Calculated properties

- Sn2Mg5Ba (space group Immm): r2SCAN+rVV10 Wad on sapphire(0001) (r²SCAN+rVV10) 1.93 J/m^2, wetting ratio on sapphire(0001) (r2SCAN+rVV10) 1.19